Computed values

Compound & Method & Work of separation per unit area [J/m2] & Closest atomic contact across the interface [angstrom] & CPD [eV] \\
\hline
RuO2 (110) [P4_2/mnm]/TiAlN2 (001) [P4/mmm] [rock salt (100)] interface & r2SCAN+rVV10 & 3.40 & 1.73 & 2.93 \\